DFT results

We ran r²SCAN+rVV10 on PbSnTe2 (space group P21/m) and found that its cell volume per atom is 33.2 Å^3/atom.
When hole carriers in BiInSe2 (space group R3m, #160) is calculated with HSE06 + SOC, the peak thermoelectric power factor per relaxation time at 300 K is 19 ×10¹⁰ W/(m K² s), the peak thermoelectric power factor per relaxation time at 600 K is 62 ×10¹⁰ W/(m K² s) and the peak thermoelectric power factor per relaxation time at 900 K is 110 ×10¹⁰ W/(m K² s).
We ran DFT-r2SCAN on the (21-30) facet of BaPtO3 (space group P63mc, #186) (outermost layer O, subsurface O, Ba and O) and found that its surface formation energy is 0.72 J/m².
We ran r²SCAN+rVV10 on TaOAt2 (space group C2/m, #12) and found that its cell volume per atom is 28.5 Å^3/atom.
We ran DFT-HSE06 on Fr2Rh3S4 (space group Fmmm, #69) and found that its theoretical band-gap energy is 1.27 eV.
When the S self-interstitial in sulvanite-type Cu3TaS4 is calculated with r²SCAN with HSE06 band edges, the emission bandwidth at 300 K for electron capture by a center of charge +1 is 0.22 eV.
Measurements on unstrained ZnS (phase not stated) find an electronic permittivity of 5.14 (298 K) and a refractive index of 2.368 (single crystal, at 589.3 nm, 300 K). We ran DFT-PBEsol on 4H-ZnS (space group P63mc) (+6.75% shear strain between [1-100] and [11-20]) and found that its lowest q = 0 optical phonon frequency ν_opt (minus sign if imaginary) is 53.28 cm^-1, its average ε_∞ is 6.099 and its direction-averaged n(0) is 2.470.
We ran DFT-r2SCAN on SrMg2Ti2O7 (space group Imm2, #44) and found that its first-order pressure coefficient of the electronic gap is -19.0 meV/GPa, its theoretical hydrostatic deformation potential of the gap (dE_g/dlnV) is 2.50 eV, its theoretical change in the smallest direct energy gap per unit volumetric strain is 3.74 eV and its hydrostatic bulk modulus is 132 GPa.
We ran rVV10 on TeAt (space group P-1, #2) and found that its cell volume per atom is 49.1 Å^3/atom.
We ran DFT-PBEsol on La2FeScSe6 (space group Fm-3m, #225) (using the La2FeAlSe6 cell parameters) and found that its nearest-neighbor distance averaged over all atoms is 2.540 Å and its mean bond length between the Sc site and its 6 nearest neighbours is 2.512 Å.
When LN-type ZnTiO3 is calculated with DFT-r2SCAN, the Δa/a (%) per 1% ΔV/V is 0.26 and the axial strain ε_c (%) at a volume strain of 1% is 0.47.
When Zr6Rh7Ga16 (space group Fm-3m) is calculated with DFT-r2SCAN (remark: −0.89 eV on another face), the ΔE_H* (r2SCAN) is -1.60 eV.
We ran DFT (LDA) on ordered Ta1.5Nb0.5Mo (space group I4/mmm, #139) (+0.5% (001) biaxial strain) and found that its electronic density of states near the Fermi level (within about 0.4 eV) is 1.001 states/eV per atom.
We ran optB86b-vdW on hedenbergite (CaFeSi2O6) and found that its theoretical band-gap energy is 0.26 eV.
We ran DFT-r2SCAN on Hf6Fe5Rh (space group Immm, #71) and found that its hafnium 5d density of states at the Fermi energy per eV per hafnium atom is 0.31, its iron 3d density of states at the Fermi energy per eV per iron atom is 0.37 and its rhodium 4d density of states at the Fermi energy per eV per rhodium atom is 0.25.
We ran DFT-r2SCAN on CaNbO3 (space group Pnma, #62) and found that its plasma energy ħω_p is 4.1 eV, its rms Fermi velocity is 0.49 ×10⁶ m/s, its spin-summed density of states at the Fermi energy is 0.32 per eV per atom, its electron-phonon coupling strength is 0.35, its transport electron-phonon coupling constant is 0.40 and its phonon energy ħω where cumulative λ_tr(ω) reaches λ_tr/2 is 37 meV.
We ran HSEsol on Zn3CdHgSeTe4 (space group Pm, #6) (+3% uniaxial deformation along [010], cell otherwise fixed) and found that its theoretical smallest direct gap is 0.630 eV.
When Li3YBr4Cl2 (space group C2, #5) is calculated with DFT-HSE06, the theoretical band-gap energy is 5.31 eV.
We ran DFT-HSE06 on Ba2FeO3Br (space group P4/nmm, #129) and found that its theoretical band-gap energy is 3.84 eV.
We ran HISS on MgAu2GeO4 (space group I-4) (remark: doubtful) and found that its theoretical band-gap energy is 1.07 eV.
When Ta2VPtN (space group P4/mmm) is calculated with DFT-r2SCAN, the nitrogen 2p occupation number per atom is 4.1 and the nitrogen 2p band centre (filled states only, Fermi level at zero) is -6.83 eV.
We ran DFT-r2SCAN on BaIrSn (space group C2/m, #12) and found that its interband imaginary permittivity ε″ at 3 eV is 9.9 and its interband imaginary permittivity ε″ at 5 eV is 6.0.
We ran DFT-r2SCAN on ScCo6As4 (space group P-6m2, #187) and found that its scandium 3d occupation number per atom is 2.0, its scandium 3d band centre (filled states only, Fermi level at zero) is -2.91 eV, its cobalt 3d occupation number per atom is 7.9, its cobalt 3d band centre (filled states only, Fermi level at zero) is -2.06 eV, its arsenic 4s occupation number per atom is 1.6 and its arsenic 4s band centre (filled states only, Fermi level at zero) is -12.61 eV.
When AgZn2AlSe4 (space group I-42m, #121) is calculated with DFT-r2SCAN (remark: signs depend on the cell's orientation), the e14 coefficient is -0.10 C m⁻² and the e36 coefficient is -0.01 C m⁻².
We ran DFT-HSE06 on Y4N2Se2S (space group C2/m) and found that its theoretical E_g^dir is 2.41 eV.
When electrons in KCd(NO2)3 (space group R3) is calculated with r²SCAN + SOC (remark: The electrons are so heavy that they may hop rather than move in bands, which the calculation assumes), the peak thermoelectric power factor per relaxation time at 300 K is 4.4 ×10¹⁰ W/(m K² s), the peak thermoelectric power factor per relaxation time at 600 K is 3.5 ×10¹⁰ W/(m K² s) and the peak thermoelectric power factor per relaxation time at 900 K is 2.9 ×10¹⁰ W/(m K² s).
We ran r²SCAN+U on CuTaO3F (space group P-1, #2) and found that its compression modulus is 111 GPa.
When Ba2MoN3 (space group Cmce, #64) is calculated with DFT-r2SCAN, the theoretical band-gap energy is 0.00 eV.
We ran DFT-r2SCAN on RbUO2(AsO4) (space group C2/c) and found that its arsenic 4s occupation number per atom is 0.5, its As 4s-band center vs. VBM (occupied states) is -8.26 eV, its arsenic 4p occupation number per atom is 1.1, its As 4p-band center vs. VBM (occupied states) is -4.66 eV, its oxygen 2p occupation number per atom is 4.7 and its O 2p-band center vs. VBM (occupied states) is -2.23 eV.
When Ni8N (space group Fm-3m, #225) (+1.5% uniaxial deformation along [001], cell otherwise fixed) is calculated with DFT (LDA), the electronic density of states near the Fermi level (within about 0.2 eV) is 1.444 states/eV per atom, the spin polarization near E_F is -38.23 % and the maximum local spin moment is 0.584 μB.
When MnPd3O6 (space group Cmmm, #65) is calculated with r²SCAN+U, the compression modulus is 198 GPa.
When Li3La2AlSn4 (space group P-4m2, #115) is calculated with DFT-r2SCAN, the absorption cross section per unit volume of a small sphere in water from 400 to 700 nm is 11 μm²/μm³ and the absorption cross section per unit volume of a small sphere in water from 700 to 1350 nm is 5.7 μm²/μm³.